Calculated properties

OsSb2 (space group Pnnm, No. 58) | DFT-r2SCAN | bulk modulus: 139 GPa
Sn3CuSr2 (space group Cm, No. 8) | rev-vdW-DF2 | atomic volume: 29 Å^3/atom
Cu2ScCaGe2(11-20) surface (space group P-3m1, No. 164), thickness t = 4.2 Å | DFT (LDA) | calculated energy gap: 0.0 eV
AlPtPdY (space group P6_3mc, No. 186) | DFT-r2SCAN | Y 4d contribution to N(EF) in states per eV per Y atom: 0.64 | Pd 4d contribution to N(EF) in states per eV per Pd atom: 0.14 | Pt 5d contribution to N(EF) in states per eV per Pt atom: 0.16 | Al 3p contribution to N(EF) in states per eV per Al atom: 0.70
BiMgSbO6 (space group P42nm) | DFT-HSE06 | calculated Eg^dir: 1.83 eV | calculated band-gap energy (incl. SOC): 1.87 eV
Cu3NiO6H6Cl2 (space group R-3m, No. 166) | r2SCAN+U | F_vib(50 K): 143 meV atom⁻¹ | F_vib(100 K): 142 meV atom⁻¹ | F_vib(200 K): 134 meV atom⁻¹ | F_vib(298 K): 120 meV atom⁻¹ | F_vib(600 K): 48 meV atom⁻¹ | F_vib(1000 K): -94 meV atom⁻¹
C2H4Li2N2O6S (space group P2_1/c, No. 14) | r2SCAN+rVV10 | elastic tensor component C46: 0.2 GPa
InCuPdHf (space group F-43m, No. 216) | DFT-r2SCAN | EPC constant λ: 0.344 | electron mean free path λ (300 K): 6.967 nm
InAl4P5 (space group Imm2) | DFT-HSE06 | calculated energy gap: 2.1 eV
In4Hf2Y (space group I4/mmm, No. 139) | DFT-r2SCAN | Y 4d contribution to N(EF) in states per eV per Y atom: 0.52 | Hf 5d contribution to N(EF) in states per eV per Hf atom: 0.83 | In 5s contribution to N(EF) in states per eV per In atom: 0.015 | In 5p contribution to N(EF) in states per eV per In atom: 0.16
Zn3Ir2Ni8Sr6NaSi2 (space group P2_1/m, No. 11) | r2SCAN+rVV10 | mass density: 5.76 g/cm3 | energy relative to the most stable decomposition products: 44 meV atom⁻¹ | cohesive energy: 3.99 eV atom⁻¹ | Fermi-level density of states: 0.52 per eV per atom
2H-NbS2 | DFT-r2SCAN | width of the transparency window above the lowest plasmon: 0.00 eV | hyperbolic window width ΔE: 0.40 eV | C* (CIE L*C*h): 12 | CIELAB L*: 58 | colour coordinate a*: 1 | b* value: -12